Calculated properties

With r2SCAN+rVV10, we obtain for NiPSe3 (R-3) an average volume per atom of 21.4 Å^3/atom. With r2SCAN meta-GGA, we obtain for tetragonal Mn3MoTi2 (P4/mmm, tetragonal) a mean-field transition temperature TMF of 601 K, a θCW of 558 K and a spin wave (SW) bandwidth WSW of 399 meV. Calculations on Na2PdO2 (Immm) with derived from AMSET without the carriers' screening of phonons (r2SCAN's bands fitted to HSE06's, with spin-orbit coupling), and from the phonons' Boltzmann equation (r2SCAN) yield a peak p-type ZT at 600 K with the lattice thermal conductivity scaled from 300 K of 0.0345. Calculations on cubic ThB12 (Fm-3m, cubic) with r2SCAN meta-GGA yield a CIELAB lightness of 72, a redness (a*) of -18, a b* coordinate in CIELAB colour space of 3 and a metric chroma C*ab of 18. With HSE06 hybrid DFT, we obtain for orthorhombic Pb4BaTe5 (Immm, orthorhombic) a theoretical min. direct gap of 1.710 eV. With r2SCAN meta-GGA, we obtain for the interface between Mo2C and ZnSe(001) a γ_int of 1.82 J/m². With r2SCAN with HSE06 band edges, we obtain for O on As's site in ZnSnAsP (I212121) an E_ZPL (electron capture, initial charge 0) of 0.61 eV, a reorganization energy for electron capture by the q = 0 defect of 0.64 eV, a ⟨ħω⟩ (e⁻ capture, initial q = 0) of 16 meV, a Huang–Rhys factor S (lower bound, electron capture, q = 0) of 40.6 and a classical electron capture barrier for charge state 0 of 0.00 eV. Calculations on NaBi(CO3)2 (Pmc21) with HSE06 with spin-orbit coupling yield an energy gap Eg from the HSE06 hybrid functional with spin–orbit interaction of 4.43 eV, a VB-edge spin splitting Δv from HSE06 of 1 meV, a linear spin-splitting coefficient at the valence band maximum (HSE06) of 0.08 eV Å, a Rashba-like share of the spin pattern at the top of the valence band (HSE06 hybrid functional) of 58 %, a proportion of spin along one axis at the top of the valence band (HSE06 functional) of 99 % and an overall single-axis fraction of the VBM spin texture (HSE06) of 99 %. Calculations on C20H14F4O4 (P-1) with r2SCAN+D3(BJ) yield a c-axis length of 10.52 Å, a mass density of 1.580 g cm⁻³, a ⟨dNN⟩ of 1.175 Å, a distance from carbon to the closest atom in its first coordination shell of 1.078 Å and a first-shell C bond distance (max.) of 1.496 Å. Calculations on hexagonal Gd2O2S (P-3m1, trigonal) with r2SCAN meta-GGA yield a specific heat capacity at constant volume cV (T = 298 K) of 0.283 J/(g K). Calculations on FeRu6Al5 (Immm) with r2SCAN meta-GGA yield an E_f of -0.61 eV/atom. Calculations on cubic Ag3CuBr4 (P-43m, cubic) with GFN1-xTB (tight binding) yield a direction-averaged hole mass mh (harmonic mean) of 2.578 m₀, a shear modulus (VRH average) of 6.49 GPa, a Young's modulus (Voigt–Reuss–Hill average) of 18.49 GPa, a largest normal-mode wavenumber at the simulation cell's Brillouin-zone center of 175.0 cm⁻¹, an E_mix (ref. CuBr and AgBr, both F-43m) of -13.45 meV per atom and a ν_VRH of 0.424. Calculations on a (001)-oriented surface of monoclinic K3LaAs2O8 (P21, monoclinic) (outermost layer O (out of KAsO), subsurface KAs (out of KAsO) and O) with r2SCAN meta-GGA yield a surface energy γ of 0.70 J/m². With HSE06 hybrid DFT, we obtain for orthorhombic UCuKSe3 (Cmcm, orthorhombic) a theoretical direct band gap of 2.21 eV. Calculations on tetragonal TaBaKO4 (I4mm, tetragonal) with r2SCAN meta-GGA yield a mean K Bader volume of 17.9 Å³, a mean Ba Bader volume of 24.1 Å³, a mean Ta Bader volume of 9.0 Å³ and a mean O Bader volume of 14.5 Å³. Calculations on orthorhombic FeRu2Sc3 (Cmmm, orthorhombic) with HSE06 hybrid DFT (remark: doubtful: it includes the strain energy of another functional's geometry) yield an E_f of -0.50 eV/atom.